DFT results

compound, space group, functional, R at λ = 450 nm [%], R at λ = 550 nm [%], R at λ = 633 nm [%], R at λ = 650 nm [%]
HfRh2IrB, P4/mmm, r2SCAN meta-GGA, 54, 42, 42, 42
rhombohedral Sc2GeTe, R-3m, r2SCAN meta-GGA, 41, 39, 44, 45